Computed values

Formula; Symmetry; Functional; Result
PtCo2Si2; P4/mbm; MACE-MPA-0 (machine-learned potential); "cell volume V 118.7 Å³; number of atoms in the cell 10; volume per atom 11.87 Å³"
orthorhombic strontium platinum germanide Sr₂PtGe₃; Fmmm, #69; DFT (r2SCAN); unit cell volume (Z = 8) 1177 Å³
tetragonal potassium metaniobate; P4mm, #99; DFT-PBEsol; "unit cell volume 64.01 Å³; number of atoms in the cell 5"
tetragonal Sr-Mg-Ag compound SrMgAg₅; I-4m2, #119; MACE-MPA-0 (machine-learned potential); "unit cell volume (14 atoms) 301.2 Å³; volume per atom 21.51 Å³"
orthorhombic Pb₂MgTeO₈; Cmmm, #65; DFT (r2SCAN); cell volume V (Z = 2) 303.1 Å³
Hf4AgGa; I422; revTPSS; "cell volume 234.3 Å³; number of atoms in the cell 12; volume per atom 19.53 Å³"
rhombohedral yttrium aluminum carbide Y₂AlC; R-3m, #166; DFT-PBEsol; "unit cell volume (hexagonal axes) 253.0 Å³; number of atoms in the cell 12; volume per atom 21.08 Å³"
LaIrGeN; P4/nmm; DFT-PBEsol; "unit cell volume 137.1 Å³; number of formula units Z 2"
monoclinic Cd₂Ge₂Sb₃N; C2, #5; DFT-PBEsol; volume of the unit cell (16 atoms) 403.8 Å³
hcp metallic silver; P6₃/mmc, #194; SCC-DFTB (tight binding); "cell volume V 38.59 Å³; number of atoms in the cell 2"
orthorhombic magnesium aluminum gallium oxide MgAlGaO₄; Imma, #74; DFT (LDA); cell volume V (Z = 4) 274.5 Å³
monoclinic manganese oxide Mn₅O₈; C2/m, #12; DFT (r2SCAN); "unit cell volume 267.8 Å³; number of atoms in the cell 26"
tetragonal Mg-Ir-Pt compound Mg₅Ir₂Pt; P4/mmm, #123; DFT (r2SCAN); "cell volume V 126.9 Å³; number of formula units Z 1"
zircon-type yttrium orthoarsenate; -; hybrid DFT (HSE06); unit cell volume (24 atoms) 314.2 Å³
ZrCoGe2; P4/nmm; r2SCAN+rVV10; "unit cell volume 126.8 Å³; number of formula units Z 2"
cubic Y-Ti-Al compound YTiAl₄; F-43m, #216; WC; conventional cell volume (Z = 4) 426.6 Å³
A15 Nb3Ge; Pm-3n; DFT-PBEsol; unit cell volume (Z = 2) 132.9 Å³
monoclinic tin bismuth telluride Sn₂Bi₂Te₅; Cm, #8; DFT (r2SCAN); "cell volume 638.8 Å³; number of formula units Z 2"
tetragonal strontium aluminum palladium germanide SrAlPdGe₂; I-4m2, #119; hybrid DFT (HSE06); unit cell volume (10 atoms) 198.5 Å³
cubic lithium thallium telluride Li₃TlTe₃; Pm-3m, #221; MACE-MPA-0 (machine-learned potential); "unit-cell volume 223.1 Å³; number of formula units Z 1"
W2Re; Fmmm; DFT (r2SCAN); "unit cell volume 186.9 Å³; number of atoms in the cell 12"
triclinic Pt-Cu compound Pt₆Cu₅; P1, #1; DFT (r2SCAN); unit-cell volume (11 atoms) 151.2 Å³
trigonal indium gallium aluminum arsenide InGa₂Al₃As₆; P3m1, #156; PET-OMat-S (machine-learned potential); "unit cell volume 295.2 Å³; number of atoms in the cell 12; volume per atom 24.60 Å³"
tetragonal La-Al compound LaAl₁₂; I4/mmm, #139; DFT (r2SCAN); "unit cell volume (Z = 2) 461.2 Å³; volume per atom 17.74 Å³"
Hf2MoN3; Immm; hybrid DFT (HSE06); cell volume V (12 atoms) 132.8 Å³
trigonal Cd₂Zn₄S₃Se₃; P3m1, #156; HSE12s; "unit-cell volume 279.4 Å³; number of atoms in the cell 12"
monoclinic gadolinium tantalum niobium oxide Gd₂TaNbO₈; P2, #3; DFT-PBEsol; "unit cell volume 149.0 Å³; number of atoms in the cell 12; volume per atom 12.41 Å³"
Ni6SiGe; P4/mmm; PET-OMat-S (machine-learned potential); "cell volume 88.25 Å³; number of formula units Z 1"
rhombohedral magnesium copper oxide MgCuO₂; R-3m, #166; PET-OMat-S (machine-learned potential); unit-cell volume (hexagonal axes, 12 atoms) 116.4 Å³
rhombohedral Al₄C₂Sn; R3m, #160; DFT (r2SCAN); "cell volume V (hexagonal axes) 322.9 Å³; number of formula units Z 3"
trigonal lead tin selenide Pb₂SnSe₃; P-3m1, #164; DFT (r2SCAN); "unit cell volume 172.6 Å³; number of formula units Z 1"
cubic Hf-Ta compound HfTa₃; Fm-3m, #225; BEEF-vdW; "unit cell volume 306.6 Å³; number of atoms in the cell 16"